compound	symmetry	functional	remark	result
Pd$_3$Pt$_2$Fe$_4$	C2/m, No. 12	r²SCAN	-	cell volume V 251.1 Å³; number of formula units Z 2
SnAu$_2$Pd$_3$As$_2$	Cm, No. 8	PET-MAD-S 1.6 (machine-learned potential)	doubtful: it relaxed to a cell whose proportions differ from the given one's by over 8%	volume of the unit cell (16 atoms) 288.9 Å³